Calculated properties

1. Sr2Ag3Al4Si [P-4m2, no. 115]: r2SCAN cell volume V (10 atoms) 214.6 Å³
2. Ga2PAs [Pmn2_1, no. 31]: GFN1-xTB (tight binding) unit cell volume 185.7 Å³, number of atoms in the cell 8
3. LiAg4F5 [I4/m]: r2SCANh unit-cell volume (20 atoms) 257.4 Å³, volume per atom 12.87 Å³
4. Mg2SnGe2O8 [C2/m, no. 12]: HSE06 conventional cell volume (Z = 2) 283.0 Å³
5. Cs3ICl2 [P-3m1, no. 164]: r2SCAN+rVV10 cell volume V 275.3 Å³, number of atoms in the cell 6, volume per atom 45.88 Å³
6. BAl3N4 [Cm, no. 8]: PBEsol unit cell volume 295.5 Å³, number of atoms in the cell 32
7. Gd2Co2Pb [P4/mbm]: PBE+U unit cell volume 213.9 Å³, number of atoms in the cell 10
8. RbAlTiO4 [P-1, no. 2]: r2SCAN+rVV10 conventional cell volume 359.8 Å³, number of formula units Z 4
9. Sb2SiTe4 [R-3m, no. 166]: rev-vdW-DF2 unit cell volume (hexagonal axes, Z = 3) 638.2 Å³
10. BaPd4Ge12 [Im-3]: r2SCAN volume of the conventional unit cell (Z = 2) 663.7 Å³
11. Hg2SeTe [P3m1, no. 156]: PET-OMat-S (machine-learned potential) conventional cell volume 135.6 Å³, number of formula units Z 1
12. Al4In2PSb5 [Aem2, no. 39]: PBEsol unit cell volume (Z = 4) 1405 Å³
13. In2Ga2S5Se [C2, no. 5]: SevenNet-l3i5 (machine-learned potential) volume of the conventional unit cell 432.4 Å³, number of formula units Z 2
14. Ga4NAs3 [Amm2, no. 38]: GFN1-xTB (tight binding) volume of the conventional unit cell 337.6 Å³, number of atoms in the cell 16
15. Hf15HgC8N8 [P1]: r2SCAN cell volume V 391.7 Å³, number of formula units Z 1, volume per atom 12.24 Å³
16. CsCNO [Pnma, no. 62]: MACE-MPA-0 (machine-learned potential) unit cell volume (16 atoms) 403.3 Å³
17. CdBe3S3Se [Pmm2]: PET-OMat-S (machine-learned potential) conventional cell volume 141.5 Å³, number of atoms in the cell 8
18. Li2Ti4O9 [P3c1, no. 158]: HSE06 unit-cell volume 296.1 Å³, number of atoms in the cell 30, volume per atom 9.870 Å³
19. Al [Im-3m]: EAM (force field) volume of the conventional unit cell (2 atoms) 33.87 Å³
20. K2GeSe3 [P-1, no. 2]: r2SCAN unit cell volume (12 atoms) 383.2 Å³
21. Cu2Au7Ga2 [C2/m, no. 12]: r2SCAN unit cell volume 368.3 Å³, number of atoms in the cell 22
22. TiMo2Sb3Te4 [Fmm2, no. 42]: r2SCAN+rVV10 volume of the unit cell 1814 Å³, number of formula units Z 8
23. Y6C2NO3 [C2/m, no. 12]: HSE06 unit-cell volume 355.1 Å³, number of atoms in the cell 24, volume per atom 14.80 Å³
24. WGe [P-6m2, no. 187]: RPBE unit-cell volume 32.72 Å³, number of atoms in the cell 2